First-principles data

Calculations on rhombohedral GeSe (space group R3m) with GGA-PBEsol yield a unit cell volume (hexagonal axes) of 130.6 Å³ and a number of atoms in the cell of 6. With GGA-PBEsol, we obtain for Rb2ZrI3Br3 (space group R-3m) a unit-cell volume (hexagonal axes, 54 atoms) of 2059 Å³ and a volume per atom of 38.14 Å³. Calculations on SrBa3 (space group P-6m2) with r²SCAN yield a conventional cell volume of 254.3 Å³ and a number of formula units Z of 1. With r²SCAN, we obtain for BiGdBa2O6 (space group R-3) a volume of the conventional unit cell (hexagonal axes) of 485.1 Å³ and a number of formula units Z of 3. With MACE-MPA-0 (machine-learned potential), we obtain for Rb3ClIBr (space group Imm2) a unit cell volume (Z = 2) of 523.0 Å³. With HSE, we obtain for PdFe4Cr (space group F-43m) a unit cell volume of 336.7 Å³ and a number of formula units Z of 4. Calculations on ZnNdSbO (space group P4/nmm) with HSEsol yield a cell volume V of 161.5 Å³, a number of formula units Z of 2 and a volume per atom of 20.19 Å³. With r²SCAN, we obtain for SrNi2Si (space group Pmmn) a cell volume of 146.7 Å³ and a number of atoms in the cell of 8. Calculations on NbTaAsN (space group Pc) with HISS yield a unit-cell volume of 128.3 Å³ and a number of atoms in the cell of 8. With SevenNet-0 (machine-learned potential), we obtain for CoPtSi (space group F-43m) a unit cell volume (12 atoms) of 169.4 Å³. With GGA-PBEsol, we obtain for Au3VNb3 (space group P-6m2) (remark: not the ground state) a unit cell volume of 119.8 Å³ and a number of atoms in the cell of 7. With MACE-MPA-0 (machine-learned potential), we obtain for Pt4NiCo3Fe4 (space group Imm2) a conventional cell volume of 313.8 Å³ and a number of atoms in the cell of 24. With r²SCAN, we obtain for orthorhombic perovskite NaSbO3 a cell volume of 226.0 Å³ and a number of atoms in the cell of 20. With r²SCAN, we obtain for OsAc6O12 (space group R-3) a unit-cell volume (hexagonal axes) of 1004 Å³, a number of formula units Z of 3 and a volume per atom of 17.61 Å³. With SOGGA, we obtain for As3BN4 (space group P-43m) a unit cell volume of 92.34 Å³ and a number of atoms in the cell of 8. With LDA, we obtain for Sn2AsBr (space group Amm2) a volume of the unit cell of 203.8 Å³, a number of atoms in the cell of 8 and a volume per atom of 25.47 Å³. Calculations on Mg3ZnO4 (space group P4/mmm) with r²SCAN yield a volume of the unit cell of 75.05 Å³ and a number of formula units Z of 1. With r²SCAN, we obtain for FeAg2Cu (space group P4/mmm) a unit-cell volume of 58.78 Å³, a number of formula units Z of 1 and a volume per atom of 14.69 Å³. Calculations on Ge5Te4Br2 (space group Cm) with optB86b-vdW yield a unit cell volume (Z = 2) of 634.7 Å³ and a volume per atom of 28.85 Å³. Calculations on Pu2AgKS4 (space group Cmcm) with r²SCAN yield a conventional cell volume of 807.7 Å³ and a number of formula units Z of 4. Calculations on CrBeLa2O6 (space group Fm-3m) with r²SCAN yield a unit cell volume (40 atoms) of 426.4 Å³ and a volume per atom of 10.66 Å³. Calculations on Na2TaNbSe3Te (space group Cm) with GGA-PBEsol yield a unit cell volume of 672.5 Å³ and a number of formula units Z of 4. Calculations on CeTh2O6 (space group P-3m1) with r²SCAN yield a unit cell volume of 128.2 Å³, a number of atoms in the cell of 9 and a volume per atom of 14.25 Å³. Calculations on GaZnCoIr (space group F-43m) with PET-OMat-S (machine-learned potential) yield a volume of the conventional unit cell (16 atoms) of 210.2 Å³ and a volume per atom of 13.14 Å³. Calculations on rutile HfO2 with GGA-PBEsol yield a unit-cell volume (6 atoms) of 74.46 Å³. Calculations on GeSi3O8 (space group P2/m) with rigid-ion Morse (force field) yield a volume of the unit cell of 103.3 Å³ and a number of atoms in the cell of 12. With r²SCAN, we obtain for La2PdPt3Si4 (space group P-4m2) a unit cell volume of 183.0 Å³, a number of formula units Z of 1 and a volume per atom of 18.30 Å³. Calculations on NbV3N4 (space group Pmm2) with SevenNet-0 (machine-learned potential) yield a unit cell volume (8 atoms) of 76.12 Å³ and a volume per atom of 9.515 Å³. Calculations on Pd4MoW (space group P4/mmm) with r²SCAN yield a volume of the conventional unit cell of 89.90 Å³, a number of formula units Z of 1 and a volume per atom of 14.98 Å³. Calculations on Al3W (space group C2/m) with r²SCAN yield a volume of the conventional unit cell of 478.7 Å³, a number of formula units Z of 8 and a volume per atom of 14.96 Å³. With SevenNet-0+D3(BJ) (machine-learned potential), we obtain for Mg4CdO5 (space group Immm) a volume of the conventional unit cell of 204.5 Å³, a number of atoms in the cell of 20 and a volume per atom of 10.22 Å³. With GGA-PBEsol, we obtain for Ru2NiPtAl4 (space group Cmmm) a unit cell volume (Z = 2) of 208.0 Å³.